SevenNet-l3i5 (machine-learned potential) gives monoclinic KRbAuBr₃I (#6) a volume of the conventional unit cell (7 atoms) of 290.6 Å³.

PET-OMat-S (machine-learned potential) gives rhombohedral MgLa₂VO₆ (#148) a cell volume (hexagonal axes, Z = 3) of 368.6 Å³.

SevenNet-0 (machine-learned potential) gives ThCr2Si2-type LaCo₂P₂ a unit-cell volume of 160.0 Å³, a number of atoms in the cell of 10 and a volume per atom of 16.00 Å³.

DFT-r2SCAN predicts that monoclinic Ga₃B₂N₄Sb (#8) has a unit cell volume of 288.3 Å³, a number of formula units Z of 2 and a volume per atom of 14.41 Å³.

r²SCAN+rVV10 predicts that monoclinic MgCd₂Te₃ (#9) has a volume of the unit cell (Z = 4) of 820.1 Å³.

SevenNet-0 (machine-learned potential) predicts that tetragonal FeMnAl₂ (#123) has a cell volume (Z = 1) of 48.59 Å³.

DFT-PBE predicts that tetragonal K₃Ta₂NbO₉ (#123) has a unit cell volume (Z = 1) of 193.8 Å³ and a volume per atom of 12.92 Å³.

r²SCAN+U gives beta-SnWO₄ a volume of the unit cell (24 atoms) of 400.1 Å³ and a volume per atom of 16.67 Å³.

DFT-r2SCAN gives tetragonal SrGa₃Si (#107) (remark: doubtful: two programs disagree under PBEsol) a cell volume V (Z = 2) of 207.0 Å³.

DFT-PBEsol gives trigonal ZrMoN₂ (#164) a unit cell volume of 43.41 Å³ and a number of atoms in the cell of 4.

DFT-r2SCAN predicts that tetragonal Sc₂MnIr₂NiAl₂ (#115) (remark: doubtful) has a unit-cell volume (8 atoms) of 119.8 Å³.

DFT-HSE06 predicts that LuTiGe (P4/nmm) has a unit-cell volume (6 atoms) of 120.1 Å³.